DFT results

- PbRh2S6 (P-31m): SevenNet-l3i5 (machine-learned potential) (remark: doubtful: it relaxed to a cell whose proportions differ from the given one's by over 8%) enthalpy of formation -0.21 eV atom⁻¹